We ran r2SCAN meta-GGA on HfTi5In6 (Immm) and found that its modulus of the Ti atomic spin moment with SO coupling is 0.95 Bohr magnetons.
When a F atom occupying an O lattice site (F_O) in tetragonal tritin tetroxide (Sn3O4) (No. 135) (8g site at (0.33, 0.83, 0.25), under growth conditions most favorable to the defect) is calculated with r2SCAN with HSE06 band edges, the formation energy ΔEf with the Fermi level at the center of the bandgap is 0.63 eV.
When Ti4IrSb2 (I4/mcm) is calculated with r2SCAN meta-GGA, the number of 5p electrons per antimony atom in filled states is 3.8 and the DOS-weighted average of E − EF over occupied Sb 5p states is -3.18 eV.
When monoclinic Al5 As4 In1 P2 (No. 8) is calculated with HSEsol, the calculated E_gap is 1.85 eV.
When Hf2RuGa3 (P63/mmc) is calculated with r2SCAN meta-GGA, the bulk modulus B is 161 GPa.
We ran r2SCAN+rVV10 on Fm-3m Rh(111) on Fm-3m ZrO2(111) (remark: this method failed a lab check: work of separation) and found that its W_sep is 1.51 J m-2.
We ran HSE06 hybrid DFT on rhombohedral Ca1 F48 P16 Pd3 (No. 160) and found that its calculated smallest direct band-gap energy Eg,dir is 1.78 eV and its calculated Eg (with SOC) is 1.36 eV.
We ran r2SCAN meta-GGA on orthorhombic Mn1 Pt3 Rh1 (No. 63) and found that its N(EF) with SOC is 0.87 per eV per atom and its cohesive energy Ec including the spin-orbit interaction is 5.13 eV per atom.
When a F atom occupying an O lattice site (F_O) in tetragonal lanthanum vanadate is calculated with HSE06 hybrid DFT, the trap level Et − Ev (+/0) is 3.07 eV and the trap depth Ec − Et (+/0) is 1.51 eV.
When a Bi vacancy defect (Vac_Bi) in monoclinic Bi10 O24 Se3 (No. 5) (Wyckoff 4c, x = 0.24, y = 0.5, z = 0.82, at equilibrium with the competing phases the host would decompose into) is calculated with r2SCAN with HSE06 band edges, the formation energy at the VBM for charge state +1 is 0.61 eV, the formation energy at the VBM for charge state 0 is 2.34 eV, the formation energy at the VBM for charge state -1 is 4.15 eV and the formation energy at the VBM for charge state -3 is 6.95 eV.
When tetragonal Au2 Ba1 In1 Zn1 (No. 119) is calculated with r2SCAN meta-GGA, the elastic shear modulus is 13.9 GPa, the E is 38.8 GPa, the transverse contraction ratio is 0.40, the mass per unit volume is 9.57 g/cm^3, the K is 61.5 GPa and the AU is 1.4.
When GaPSe4 (C2/c) is calculated with r2SCAN+rVV10, the V/N is 27.9 Å³ per atom.